First-principles data

DFT-PBEsol predicts that Rh2PdSn (No. 139) has a conventional cell volume (Z = 2) of 121.3 Å³.